Simulation summary

According to r²SCAN, Zr₂PtPdGe₂ (space group No. 187) has a cell volume V of 103.6 Å³, a number of formula units Z of 1 and a volume per atom of 17.26 Å³. At the r²SCAN+SOC level, LuZr4 (space group I4/m) shows a cell volume V of 241.1 Å³ and a number of formula units Z of 2. At the r²SCAN level, Zr₂Ge (space group No. 140) shows a cell volume V (Z = 4) of 240.4 Å³ and a volume per atom of 20.04 Å³. At the r²SCAN+rVV10 level, Bi₃ScO₆ (space group No. 148) shows a cell volume V (hexagonal axes, 60 atoms) of 946.2 Å³. According to GGA-PBEsol, AgIn (space group No. 166) has a cell volume V (hexagonal axes, Z = 3) of 120.2 Å³. According to PBE+U, Na₂NiSi₂O₆ (space group No. 43) has a cell volume V of 1164 Å³ and a number of formula units Z of 8. At the rVV10 level, C₁₄H₁₀Ga₂Cl₄O₄ (space group No. 2) shows a cell volume V (34 atoms) of 441.3 Å³. At the r²SCAN level, hexagonal beryllium nitride shows a cell volume V of 67.80 Å³ and a number of atoms in the cell of 10. At the GGA-PBEsol level, Ga₃Al₂PSb₄ (space group No. 160) shows a cell volume V (hexagonal axes) of 814.7 Å³ and a number of atoms in the cell of 30. At the BEEF-vdW level, Li₂InCl₃ (space group No. 71) shows a cell volume V (Z = 2) of 280.2 Å³. At the HSE06+D3 level, C₄H₁₂Cl₂PtS₂ (space group No. 14) shows a cell volume V of 490.2 Å³ and a number of formula units Z of 2. According to WC, NaYAs₂O₇ (space group No. 5) has a cell volume V (Z = 2) of 319.6 Å³ and a volume per atom of 14.53 Å³. At the GGA-PBEsol level, Ti5Pd3 (space group P4/mmm) shows a cell volume V (8 atoms) of 123.6 Å³. At the r²SCAN+U level, Cu₂Te₂O₅Cl₂ (space group No. 81) shows a cell volume V of 375.3 Å³ and a number of formula units Z of 2. At the MS0 level, Hf3Fe (space group P4/mmm) shows a cell volume V (Z = 1) of 73.47 Å³ and a volume per atom of 18.37 Å³. At the r²SCAN level, Sc5RhCu4 (space group P4/mmm) shows a cell volume V (10 atoms) of 168.8 Å³. At the GGA-PBEsol level, LiTlO2 (space group I41/amd) shows a cell volume V (Z = 4) of 190.7 Å³. At the GGA-PBEsol level, LaAuAs (space group No. 194) shows a cell volume V of 138.5 Å³, a number of atoms in the cell of 6 and a volume per atom of 23.08 Å³. According to GGA-PBEsol, PbHg2ZnS4 (space group I-42m) has a cell volume V of 407.0 Å³ and a number of atoms in the cell of 16. According to SevenNet-l3i5 (machine-learned potential), Ti₆ReMoNi₄ (space group No. 139) has a cell volume V (24 atoms) of 342.2 Å³ and a volume per atom of 14.26 Å³. At the r²SCAN+D4 level, CO2 (space group Pbcn) shows a cell volume V of 171.9 Å³ and a number of atoms in the cell of 12. According to r²SCAN, Y₃PS₃ (space group No. 221) has a cell volume V (Z = 1) of 170.7 Å³. According to r²SCAN, AuSi (space group No. 63) has a cell volume V (Z = 8) of 352.0 Å³ and a volume per atom of 22.00 Å³. At the GGA-PBEsol level, Cr3CN (space group Cmcm) shows a cell volume V of 171.0 Å³ and a number of atoms in the cell of 20. At the r²SCAN level, Sr₄Zn₂Ga (space group No. 166) shows a cell volume V (hexagonal axes, 21 atoms) of 707.7 Å³. At the GFN1-xTB (tight binding) level, Ga₅NP₄ (space group No. 44) shows a cell volume V of 409.7 Å³, a number of formula units Z of 2 and a volume per atom of 20.49 Å³. At the SCAN level, rock-salt InN (space group Fm-3m) shows a cell volume V of 100.1 Å³ and a number of formula units Z of 4. At the GGA-PBEsol level, Ni₂Cu₃Al₂ (space group No. 160) shows a cell volume V (hexagonal axes) of 250.0 Å³ and a number of formula units Z of 3. According to GGA-PBEsol, Ti₃Pd₃Ga₂B (space group No. 38) has a cell volume V of 251.9 Å³ and a number of formula units Z of 2. At the r²SCAN level, epsilon-gallium telluride shows a cell volume V of 255.0 Å³ and a number of formula units Z of 4. At the r²SCAN level, In₄Ga₂P₅As (space group No. 156) shows a cell volume V (12 atoms) of 291.9 Å³. At the SevenNet-0 (machine-learned potential) level, strontium orthogermanate (space group No. 139) shows a cell volume V (Z = 2) of 189.0 Å³.